Simulation summary

| Crystal | Space group | Method | Result |
|---|---|---|---|
| FeNi5 | Pmmm, #47 | PET-OMat-S (machine-learned potential) | cell volume (Z = 1) 65.47 Å³ |
| NiPtRuW | Pmmm, #47 | HSE06 | volume of the conventional unit cell 54.18 Å³; number of formula units Z 1; volume per atom 13.55 Å³ |
| Ca3GeO9Si2 | P-1, #2 | r2SCAN | unit cell volume 408.9 Å³; number of atoms in the cell 30 |
| In3Lu | Pm-3m, #221 | PBEsol | unit cell volume 92.60 Å³; number of formula units Z 1 |
| NbTa2 | Cmme, #67 | PBE | cell volume V (12 atoms) 218.9 Å³; volume per atom 18.24 Å³ |
| MoS6W | P4cc, #103 | r2SCAN+D3(BJ) | unit cell volume (16 atoms) 380.7 Å³ |
| AlO4Sb | P2_1/c, #14 | PBE | cell volume 128.0 Å³; number of formula units Z 2 |
| Sc2TeS | P4/mmm | HSE06 | conventional cell volume 86.48 Å³; number of formula units Z 1; volume per atom 21.62 Å³ |
| ZnGa2P4 | C2 | r2SCAN | unit cell volume 2211 Å³; number of formula units Z 16 |
| Zn3SeS2 | Imm2 | r2SCAN | unit cell volume 246.8 Å³; number of formula units Z 2; volume per atom 20.57 Å³ |
| orthorhombic EuF3 | - | rev-vdW-DF2 | unit-cell volume (Z = 4) 205.8 Å³ |
| cubic SnTe | - | r2SCAN | cell volume V 257.8 Å³; number of formula units Z 4; volume per atom 32.22 Å³ |
| Al4YZr | F-43m, #216 | PBEsol | volume of the unit cell 444.6 Å³; number of formula units Z 4 |
| Ir2O6Ti | Pnnm, #58 | r2SCAN | volume of the unit cell (Z = 2) 191.2 Å³ |
| Cu | - | r2SCAN+D4 | unit-cell volume 45.12 Å³; number of atoms in the cell 4; volume per atom 11.28 Å³ |
| CoO9Sr3Ta2 | P-3m1, #164 | r2SCAN+U | unit cell volume 193.9 Å³; number of formula units Z 1 |